Calculated properties

MgV4O4(PO4)4 (space group P-1) by r2SCAN+U → atomic volume 11.2 Å³ per atom
KBeAsO<sub>4</sub> (space group #82) by DFT-HSE06 → calculated minimum direct energy gap 6.46 eV, calculated band gap with SOC 6.46 eV
MgSc3Co2 (space group P4/mmm) by DFT-r2SCAN → spin polarization near E<sub>F</sub> 46.89 %
Fd-3m ZnGa2O4(100) on R-3m LiRhO2(10-14) by r2SCAN+rVV10 → shortest interfacial contact distance 1.92 Å, interfacial dipole shift 1.10 eV
Ni2Mo3O8 (space group P63mc) by r2SCAN+U (remark: the magnetic order is undecided) → total magnetic moment per atom 0.31 μ_B/atom
BiTeS (space group #12), p-type conduction by HSE06 + spin-orbit coupling → Seebeck coefficient α for a doping density of 1e+18/cm³ at 600 K -120 uV/K, Seebeck coefficient α for a doping density of 1e+19/cm³ at 600 K -107 uV/K, Seebeck coefficient α for a doping density of 1e+20/cm³ at 600 K 32 uV/K, Seebeck coefficient α for a doping density of 1e+21/cm³ at 600 K 42 uV/K
manganese(II) tungstate (space group #13), temp. 300 K by r2SCAN+U → wavenumber below which modes carry 50% of the heat in a polycrystal with 100 nm grains 84 cm-1, wavenumber below which modes carry 90% of the heat in a polycrystal with 100 nm grains 322 cm-1
IrPt<sub>5</sub> (space group #12) by DFT-r2SCAN → total magnetic moment per atom 0.00 μ_B/atom